Within the RPA on formation and cohesion (on r²SCAN's orbitals), powellite (CaMoO$_4$) is found to have a ΔE$_f$^RPA of -2.63 eV atom⁻¹ and an E$_{coh}$ (RPA) of 5.58 eV atom⁻¹. In the lab, it shows a formation enthalpy of -1541.4 kJ/mol (single crystal, 298 K).
rhombohedral AlSbO$_4$ (R32) was studied in the RPA on formation and cohesion (on r²SCAN's orbitals), where its ΔE$_f$^RPA equals -2.00 eV atom⁻¹ and its E$_{coh}$ (RPA) equals 4.63 eV atom⁻¹.